Crystal	Symmetry	System	experimental value	Theory	Remark	Result
Sc<sub>2</sub>AuSi	Amm2	-	-	DFT-r2SCAN	-	resistivity times mean free path along worst axis 49.8 ×10⁻¹⁶ Ω m²
Ca6BiO8	Fm-3m	-	-	DFT-r2SCAN	-	volume 14.9 Å³/atom
SnTaF<sub>6</sub>	Fm-3m	-	-	DFT-PBEsol	without LO-TO splitting	highest zone-center phonon 493 cm-1
Hf3Te2Se	R32	-	-	DFT (LDA)	-	bulk modulus 130 GPa
SrCu<sub>2</sub>SiS<sub>4</sub>	P3<sub>1</sub>21	-	SrCu2SiS4 (phase not stated): density 3.825 g/cm³ (X-ray density, trigonal)	DFT-r2SCAN	-	density 3.87 g/cm³; energy above competing phases -13 meV/atom; cohesive energy 4.33 eV/atom
pyrite-type PtAs<sub>2</sub>	-	N substituting for As, at the chemical potential limit most favorable to the defect	-	r2SCAN with HSE06 band edges	-	formation energy with Fermi level at valence band top (charge 0) 3.33 eV
P63/mmc Ru2B3(10-11) on Fm-3m InTe(100)	-	-	-	r2SCAN+rVV10	-	work of separation 1.82 J/m²; shortest distance across 2.38 Å; contact potential 0.483 eV
Zr<sub>3</sub>N<sub>4</sub>	Fd-3m	holes	-	r2SCAN + SOC	The undoped crystal's own electrons and holes change the coefficient by 10 μV/K or more up to 10¹⁸ per cm³ at 900 K, and the second set's often at heavier doping and lower temperature too. Those values hang on the gap, and on giving electrons and holes the same relaxation time. r2SCAN usually makes a gap too narrow. HSE06 gives these bands a gap of 1.59 eV	Seebeck coefficient at 300 K (doping 1e+18 per cm³) 622 μV/K; Seebeck coefficient at 300 K (doping 1e+19 per cm³) 424 μV/K; Seebeck coefficient at 300 K (doping 1e+20 per cm³) 232 μV/K; Seebeck coefficient at 300 K (doping 1e+21 per cm³) 84 μV/K
C<sub>18</sub>H<sub>32</sub>CdN<sub>6</sub>O<sub>8</sub>	C2	F substituting for O, direct coordinates 0.07 0.29 0.31, Wyckoff symbol 4c	-	r2SCAN+rVV10 with HSE06 band edges	-	transition level above valence band (+1/0) 3.29 eV; transition level below conduction band (+1/0) 2.99 eV; transition level above valence band (0/-1) 4.84 eV; transition level below conduction band (0/-1) 1.45 eV
amorphous In<sub>40</sub>O<sub>60</sub>	-	holes trapped by the film itself, arithmetic mean over sites	-	DFT-HSE06	this method missed its lab check; a learned potential made the glass; only 1 of 6 sites gave a value	vertical level above valence band (charge +1 to +2) -0.46 eV; vertical level below conduction band (charge +1 to +2) 2.66 eV
LiScNiGe	F-43m	-	-	rVV10	doubtful	electron effective mass 0.80 m_e
monolayer TiS3 on Ni(111)	-	-	-	r2SCAN+rVV10	the sheet didn't stay whole	unrelaxed work of separation 2.44 J/m²; spacing 1.94 Å; work function of the contact 4.93 eV; change of vacuum level on adding the sheet 0.0747 eV